Calculated properties

With DFT (r2SCAN), we obtain for Hf₃Zn₂CdGa₆ (space group C2/m, No. 12) a mean separation ⟨d⟩ between zinc and its 12 closest neighbors of 2.863 Å and a mean separation ⟨d⟩ between cadmium and its 12 closest neighbors of 2.897 Å.